Simulation summary

Cs3HgBr5(001) (space group Pnma), outermost layer Br, subsurface Cs / r2SCAN+rVV10 / surface energy per unit area: 0.2 J/m^2
Li3In3Sn5(110) (space group P-42m) / r2SCAN+rVV10 (remark: perhaps lowered by a distortion) / surface energy per unit area: 0.8 J/m^2